Simulation summary

Q: What does MACE-MPA-0 (machine-learned potential) give for tetragonal AuFe4Hf5 [P4/mmm]?
A: The unit cell volume is 163.1 Å³ and the number of atoms in the cell is 10.

Q: What does r2SCAN give for orthorhombic In3Au5 [Cmmm]?
A: The volume of the conventional unit cell is 309.0 Å³ and the number of formula units Z is 2.